B31 nickel monosilicide by MACE-MPA-0 (machine-learned potential) → cell volume (Z = 4) 96.63 Å³, volume per atom 12.08 Å³
Pb5SSe4 (C2/m, monoclinic) by GAM → cell volume 634.3 Å³, number of formula units Z 2
YHfGe (P4/nmm) by r²SCAN+SOC → cell volume (6 atoms) 136.8 Å³
MgAg2GeSe4 (I-4, tetragonal) by HSE06 → cell volume (Z = 2) 417.1 Å³, volume per atom 26.07 Å³
Cr2MoO9 (P4/mmm, tetragonal) by MACE-MPA-0 (machine-learned potential) → cell volume (Z = 1) 163.3 Å³
YNi4In (F-43m) by r²SCAN → cell volume (24 atoms) 341.3 Å³, volume per atom 14.22 Å³
Mg4CuAl (I422) by LDA → cell volume 222.8 Å³, number of formula units Z 2, volume per atom 18.57 Å³
SrCuGe2 (Cmcm, orthorhombic) by r²SCAN → cell volume (Z = 4) 331.1 Å³
Ba2SrY (Pmmm, orthorhombic) by TM → cell volume 191.6 Å³, number of atoms in the cell 4
K2Mg(CO3)2·4H2O (P2_1/c, monoclinic) by r²SCAN+rVV10 → cell volume (46 atoms) 457.7 Å³, volume per atom 9.950 Å³
Au2Al3 (P-3m1, trigonal) by EAM (force field) → cell volume 96.27 Å³, number of atoms in the cell 5
FeTi2P2Cl2 (Cm, monoclinic) by PET-OMat-S (machine-learned potential) → cell volume 269.9 Å³, number of formula units Z 2, volume per atom 19.28 Å³
Ca2Sb2Te5 (P-3m1) by PBE+D3(BJ) → cell volume (Z = 1) 283.2 Å³
LiNbS2 (P-6m2, hexagonal) by MS2 → cell volume 64.70 Å³, number of formula units Z 1
rhombohedral potassium niobate by PBE → cell volume (hexagonal axes) 201.4 Å³, number of atoms in the cell 15
BaZnAlI7 (P1, triclinic) by r²SCAN+rVV10 → cell volume (20 atoms) 858.0 Å³